r²SCAN gives BH4In (F-43m) a volume of the unit cell of 307.9 Å³ and a number of formula units Z of 4.
r²SCAN gives GeIrLi2O6 (P2221) a volume of the unit cell of 196.6 Å³ and a number of atoms in the cell of 20.
r²SCAN predicts that CuSSeY (P3m1) has a volume of the unit cell (4 atoms) of 87.24 Å³.
GGA-PBEsol gives Ag7Cu3 (P4mm) a volume of the unit cell (10 atoms) of 150.7 Å³.
MS2 gives spinel Sn3N4 (Fd-3m) a volume of the unit cell of 752.6 Å³ and a number of formula units Z of 8.
GGA-PBEsol gives VO (P4/nmm) a volume of the unit cell (Z = 2) of 34.76 Å³.
r²SCAN gives Ga4GeSe3 (P2/c) a volume of the unit cell (Z = 2) of 321.2 Å³.
GGA-PBEsol predicts that Zr2TiNi (P4/mmm) has a volume of the unit cell (Z = 1) of 70.22 Å³ and a volume per atom of 17.55 Å³.
GGA-PBEsol predicts that Ag3AuSn (Cm) has a volume of the unit cell of 178.7 Å³, a number of atoms in the cell of 10 and a volume per atom of 17.87 Å³.
r2SCAN+rVV10 gives the Ba-Bi compound Ba2Bi (P4/nmm) a volume of the unit cell (6 atoms) of 265.0 Å³.
MACE-MPA-0 (machine-learned potential) predicts that GePd2Pt2Si3 (Pm) has a volume of the unit cell (8 atoms) of 123.0 Å³ and a volume per atom of 15.38 Å³.
MACE-MPA-0 (machine-learned potential) predicts that tetragonal WSi2 (I4/mmm) has a volume of the unit cell of 81.07 Å³, a number of atoms in the cell of 6 and a volume per atom of 13.51 Å³.
r²SCAN gives aluminum arsenide (P42/mnm) a volume of the unit cell of 191.8 Å³ and a number of atoms in the cell of 8.
r²SCAN gives the Li-Co-Rh-Ga compound Li2Co2Rh2Ga5 (Pmmn) a volume of the unit cell of 572.4 Å³, a number of atoms in the cell of 44 and a volume per atom of 13.01 Å³.
GGA-PBE predicts that the hafnium niobium carbide HfNbC2 (P4/mmm) has a volume of the unit cell of 47.41 Å³ and a number of formula units Z of 1.
r²SCAN gives the rubidium yttrium molybdenum oxide RbYMo2O8 (P-3m1) a volume of the unit cell (Z = 1) of 238.2 Å³ and a volume per atom of 19.85 Å³.
r²SCAN predicts that BaBiNO5 (Cm) has a volume of the unit cell of 532.2 Å³ and a number of atoms in the cell of 32.
r²SCAN gives C4MoSi3 (Cm) a volume of the unit cell (Z = 2) of 176.7 Å³.
r²SCAN predicts that the yttrium platinum silicide YPt2Si2 (Fmmm) has a volume of the unit cell of 343.0 Å³, a number of atoms in the cell of 20 and a volume per atom of 17.15 Å³.
r2SCAN+U gives Ca2LiMn2NaO24P6V4 (P1) a volume of the unit cell of 451.2 Å³ and a number of formula units Z of 1.
r²SCAN predicts that the cerium hafnium oxide CeHf7O16 (C2) has a volume of the unit cell of 601.4 Å³, a number of formula units Z of 2 and a volume per atom of 12.53 Å³.
MACE-MPA-0 (machine-learned potential) gives the manganese copper boride MnCu2B4 (Immm) (remark: doubtful: it relaxed to a cell whose proportions differ from the given one's by over 8%) a volume of the unit cell of 115.8 Å³, a number of atoms in the cell of 14 and a volume per atom of 8.271 Å³.
GGA-PBEsol gives B2 MgAg (Pm-3m) a volume of the unit cell (Z = 1) of 35.32 Å³.
GGA-PBEsol predicts that the Ca-Mg-Rh compound Ca2MgRh2 (P4/mbm) has a volume of the unit cell (Z = 2) of 207.2 Å³.
r²SCAN gives the Sr-Ag-Bi compound SrAg5Bi3 (P3) a volume of the unit cell of 1845 Å³ and a number of formula units Z of 8.
r2SCAN+rVV10 predicts that AgIn3As2Se2 (Fmm2) has a volume of the unit cell of 894.1 Å³ and a number of atoms in the cell of 32.
mBEEF gives the Co-Pd-Ni-In compound CoPdNi2In (P3m1) a volume of the unit cell of 72.69 Å³, a number of atoms in the cell of 5 and a volume per atom of 14.54 Å³.
HSE predicts that the rubidium beryllium antimonide RbBeSb (P63/mmc) has a volume of the unit cell of 178.6 Å³ and a number of formula units Z of 2.
B3PW91 predicts that the magnesium lead mercury sulfide Mg3Pb2HgS6 (P3m1) has a volume of the unit cell (12 atoms) of 326.3 Å³.
r²SCAN predicts that HBO2 (R3) has a volume of the unit cell (hexagonal axes) of 259.2 Å³, a number of atoms in the cell of 36 and a volume per atom of 7.200 Å³.
PET-OMAD-S (machine-learned potential) predicts that copper has a volume of the unit cell (4 atoms) of 45.27 Å³.
r²SCAN gives L12 Pt3Zn a volume of the unit cell (4 atoms) of 59.11 Å³.